With DFT-r2SCAN, we obtain for monoclinic Ta6Mo3Ir in P21/m, No. 11 a density of states at the Fermi energy of 0.51 per eV per atom.
Calculations on hexagonal ErCuPb in P63mc, No. 186 with DFT-HSE06 yield a σ/τ (undoped, 300 K) of 110 ×10¹⁸ per Ω m s, a σ/τ (undoped, 600 K) of 110 ×10¹⁸ per Ω m s and a σ/τ (undoped, 900 K) of 110 ×10¹⁸ per Ω m s.
With DFT-r2SCAN, we obtain for HfS2 in Fd-3m a ΔE_f of -1.8 eV per atom.
Calculations on tetragonal V5Mo4Au in P4/mmm, No. 123 with DFT-r2SCAN yield a volume per atom of 15 Å3/atom.
Calculations on orthorhombic AgNbS3 in Cmcm, No. 63 with DFT-r2SCAN yield a B/G ratio of 2.45, a longitudinal acoustic velocity of 5.09 km s⁻¹, a v_t of 2.62 km s⁻¹, a Debye sound velocity v_D of 2.93 km s⁻¹, a Debye temperature (Θ_D) of 329 K and a κ_min of 0.82 W/m·K.
Calculations on monoclinic PdCu4Au in P21/m, No. 11 with DFT-r2SCAN yield a plasma energy ħω_p of 6.50 eV, a Fermi velocity v_F (rms) of 8.82 ×10⁵ m/s, a bulk resistivity × electron mean free path of 10.6 ×10⁻¹⁶ Ω m², a plasma frequency along the direction where it is lowest of 6.22 eV, a maximum Drude plasma frequency of 6.85 eV and a ρλ product along the best axis of 9.83 ×10⁻¹⁶ Ω m².
With r2SCAN+rVV10, we obtain for monoclinic Cs6TeI2Br2 in C2/m, No. 12 a 5p orbital population per I atom (occupied states) of 5.8, an occupied I 5p band centre relative to the VBM of -2.25 eV, a 4p orbital population per Br atom (occupied states) of 5.8 and an occupied Br 4p band centre relative to the VBM of -2.77 eV.
With DFT-PBEsol, we obtain for a (10-10)-oriented surface of rhombohedral Ba2Pt2Al in R-3m, No. 166 (d_slab = 6.3 Å) a ⟨d_NN⟩ of 2.695 Å, a slab thickness between the outermost nuclei of 7.069 Å and a minimum nearest-neighbour distance of 2.425 Å.
Calculations on monoclinic Sc3Au2Ga4 in C2/m, No. 12 with DFT-r2SCAN yield an orbital-resolved DOS at E_F for Sc 3d (eV⁻¹ per Sc atom) of 0.84, an orbital-resolved DOS at E_F for Au 5d (eV⁻¹ per Au atom) of 0.085, an orbital-resolved DOS at E_F for Ga 4s (eV⁻¹ per Ga atom) of 0.025 and an orbital-resolved DOS at E_F for Ga 4p (eV⁻¹ per Ga atom) of 0.16.
Calculations on tetragonal LaCuAl3 in I4mm, No. 107 with DFT (LDA) yield a DOS near E_F (about ±0.2 eV) of 0.271 states/eV per atom.
With DFT-r2SCAN, we obtain for CaPd3Te in P21/m a ΔE_f of -0.6 eV per atom.
Calculations on Fe3Pt in R-3m with r2SCAN with spin–orbit coupling yield a spin magnetisation of 2.04 T. Measurements on Fe3Pt (Cu3Au (L1_2) type, ordered, Pm-3m) find a saturation moment per atom of 2.2 μB (extrapolated to 0 K, magnetization).
With DFT-r2SCAN, we obtain for Na2BeSnF6 in P1 a density-of-states mass of conduction electrons of 1.2 m_0, a conduction-band effective DOS at 300 K of 3.5e+19 per cm³, an E_CB2 − E_CB1 of 0.83 eV, a m_h* of 2.6 m_0, a hole density-of-states effective mass of 4.0 m_0 and a valence-band effective DOS at 300 K of 2e+20 per cm³.
With DFT-HSE06, we obtain for a (110)-oriented surface of tetragonal RuNi4 in I4/m, No. 87 (d_slab = 11.9 Å) a calculated energy gap of 0.0 eV.
With r2SCAN+rVV10, we obtain for a neutral Y vacancy in rock-salt YSb in Fm-3m (Y-rich) a defect formation energy (no ionic relaxation) of 5.46 eV.
With r2SCAN+rVV10, we obtain for monoclinic C32H24N2O2 in C2, No. 5 a calculated lowest direct bandgap of 2.27 eV.
With DFT-r2SCAN, we obtain for tetragonal RbNaSe in P4/nmm, No. 129 a ΔE_f of -1.3 eV per atom.
Calculations on cubic Tb3Fe5O12 in Ia-3d, No. 230 with LAK (remark: 4f moments left out) yield a spin magnetic moment of Fe of 3.94 μB.
With DFT-r2SCAN, we obtain for tetragonal Pd6SnTe in P4/mmm, No. 123 an Im ε_inter at ħω = 3 eV of 11 and an Im ε_inter at ħω = 5 eV of 6.6.
Calculations on orthorhombic Ta2Pt3S8 in Pbam, No. 55 with r2SCAN shifted to the HSE06 gap yield a calculated absorption onset energy minus bandgap of 0.23 eV, a direct absorption onset at α = 10 μm⁻¹ of 1.70 eV, a direct absorption coefficient at 589 nm of 21 per μm and a limiting efficiency of a 0.5-micrometre-thick solar cell based on the direct absorption spectrum of 26.3 %.
With DFT-r2SCAN, we obtain for La2MgCu in P4/mmm a mean Bader effective charge Q_B of La of 0.92 e, a mean Bader effective charge Q_B of Mg of -0.46 e and a mean Bader effective charge Q_B of Cu of -1.39 e.
With DFT-r2SCAN, we obtain for a neutral Pt vacancy in SrPtGe in P213 (Pt-rich) an E_f of 2.4 eV.
With r2SCAN+rVV10 with HSE06 band edges, we obtain for a Se interstitial (Se_i) in orthorhombic ordered CdSe0.75S0.25 in Pmn21, No. 31 a ZPL energy for electron capture by the +1 charge state of 1.25 eV, a Franck–Condon shift for electron capture at charge +1 of 0.37 eV, a ⟨ħω⟩ (e⁻ capture, initial q = +1) of 18 meV, a lower limit of the Huang-Rhys parameter for electron capture at q = +1 of 20.6, a classical CC-diagram barrier to nonradiative electron trapping by a defect of charge +1 of 0.52 eV and a peak photon energy emitted if electron capture by the +1 charge state is radiative of 0.88 eV.
Calculations on monoclinic GaSe2 in Pm, No. 6 with r2SCAN+rVV10 shifted to the HSE06 gap yield a n_b(589 nm) of 2.74, a n(589 nm) at 35° from the a axis of 2.86 and a principal index of refraction at λ = 589 nm with vibration direction 48° from c of 3.44.
With r2SCAN with spin–orbit coupling, we obtain for negative charge carriers (e⁻) in rhombohedral Ba4Ta2WO12 in R3m, No. 160 a Seebeck coefficient at 900 K and a carrier concentration of 1e+18 cm⁻³ of -722 uV/K, a Seebeck coefficient at 900 K and a carrier concentration of 1e+19 cm⁻³ of -524 uV/K, a Seebeck coefficient at 900 K and a carrier concentration of 1e+20 cm⁻³ of -329 uV/K and a Seebeck coefficient at 900 K and a carrier concentration of 1e+21 cm⁻³ of -159 uV/K.
Calculations on monoclinic SrMg11Rh in C2/m, No. 12 with DFT-r2SCAN yield a width of the hyperbolic region of 0.00 eV and a mean imaginary part of the interband dielectric function from 800 to 2500 nm of 52.
Calculations on monoclinic Ca2AlGaO5 in Cm, No. 8 with DFT-r2SCAN (remark: doubtful) yield a directionally averaged hole effective mass (harmonic mean) of 1.327 m_0.
Calculations on a (10-10)-oriented surface of hexagonal Ba3Ir in P63/mcm, No. 193 with DFT-r2SCAN yield a work function Φ of 2.3 eV.
With SOGGA, we obtain for a Hg-on-Au substitution (Hg_Au) (7-fold site) in triclinic Au2SnBi2 in P-1, No. 2 (1-in-12 replacement) a DOS near E_F (about ±0.4 eV) of 0.459 states/eV per atom.
With DFT-r2SCAN, we obtain for hexagonal Y3Ir2PtIn3 in P-62m, No. 189 a volume per atom of 21 Å3/atom.
With r2SCAN+rVV10, we obtain for Sr6N3HI2 in P-3m1 a shortest Sr–N distance of 2.63 Å, a shortest Sr–H distance of 2.85 Å and a shortest Sr–I distance of 3.42 Å.
Calculations on an O monovacancy (V_O) in alpha-ZnP2O6 in C2/c, No. 15 (8f site, fractional coordinates 0.15, 0.49, 0.46) with r2SCAN with HSE06 band edges (remark: further charges may be stable) yield a luminescence band width at 300 K for capture of a hole by the defect with charge -1 of 0.87 eV.